hybrid DFT (HSE06) gives monoclinic YAgPb$_2$S$_4$ (P2/m) a cell volume V of 191.3 Å³ and a number of atoms in the cell of 8.

DFT (r2SCAN) gives cubic Sc$_2$RuPt (Fm$\bar{3}$m) a cell volume V of 268.8 Å³ and a number of atoms in the cell of 16.

rVV10 predicts that SeO2 (P42/mbc) has a cell volume V of 363.6 Å³, a number of formula units Z of 8 and a volume per atom of 15.15 Å³.

DFT (r2SCAN) gives monoclinic In$_2$SbSe (C2/m) a cell volume V of 212.0 Å³ and a number of atoms in the cell of 8.

DFT (r2SCAN) predicts that orthorhombic Mo$_3$AlGa$_2$Sb$_3$ (Fmm2) has a cell volume V of 617.5 Å³ and a number of formula units Z of 4.

DFT (PBEsol) predicts that cubic MgIrAgAl (F$\bar{4}$3m) has a cell volume V of 240.5 Å³ and a number of formula units Z of 4.

DFT (r2SCAN) predicts that cubic HfTiTa$_4$ (F$\bar{4}$3m) has a cell volume V of 464.0 Å³ and a number of formula units Z of 4.

r2SCAN+D3(BJ) gives monoclinic ZnMoO$_4$ (C2/c) a cell volume V (24 atoms) of 269.5 Å³.